Hf<sub>2</sub>ScCu<sub>3</sub>Al<sub>6</sub> (C2/m)
functional: r²SCAN
cell volume V (24 atoms): 382.3 Å³
volume per atom: 15.93 Å³

RePd<sub>8</sub> (I4/mmm)
functional: vdW-DF2
cell volume V: 300.5 Å³
number of formula units Z: 2